{"formula": "C6H13NO4", "sg": "P2/c", "xc": "r2SCAN+rVV10", "unit cell volume [Å³]": 415.7, "number of formula units Z": 2}
{"formula": "Ti5Co3Al2", "sg": "P4/mmm, #123", "xc": "DFT-PBEsol", "remark": "doubtful: it relaxed to a cell whose proportions differ from the given one's by over 8%", "volume of the conventional unit cell [Å³]": 139.9, "number of formula units Z": 1}
{"formula": "Cd2MgSe3", "sg": "I-4m2, #119", "xc": "PET-OMat-S+D3(BJ) (machine-learned potential)", "unit cell volume (12 atoms) [Å³]": 332.4}
{"formula": "YGa3Al2", "sg": "P-3m1, #164", "xc": "DFT-r2SCAN", "unit cell volume [Å³]": 110.8, "number of atoms in the cell": 6}
{"formula": "LuGe2TaO8", "sg": "I-4, #82", "xc": "PET-MAD-S 1.6 (machine-learned potential)", "cell volume V (Z = 2) [Å³]": 248.4}
{"formula": "RaZrF6", "sg": "Fm-3m", "xc": "DFT-r2SCAN", "conventional cell volume [Å³]": 830.1, "number of atoms in the cell": 32, "volume per atom [Å³]": 25.94}
{"formula": "MgCuInSn", "sg": "P3m1, #156", "xc": "DFT-PBEsol", "unit-cell volume [Å³]": 86.56, "number of atoms in the cell": 4}
{"formula": "Zr3Cu4Si4", "sg": "Immm, #71", "xc": "DFT-r2SCAN", "volume of the conventional unit cell [Å³]": 326.9, "number of formula units Z": 2}